HSE predicts that a Si–La defect pair (SiHf–LaHf) in o-hafnium dioxide in #29 (remark: the host may rearrange around La_Hf–Si_Hf(+2); another spin is within 0.1 eV) has a net spin moment (charge +2) of 1 μB.

HSE predicts that an Y–F defect pair (YAl–FO) in alpha-aluminium oxide (remark: some electrons of F_O–Y_Al(-2) may be the host's own) has a net spin moment (charge -2) of 1 μB.

HSE gives a Mg–B defect pair (MgSi–BSi) in β-trisilicon tetranitride a net spin moment (charge 0) of 1 μB, a net spin moment (charge -2) of 1 μB and a net spin moment (charge -3) of 0 μB.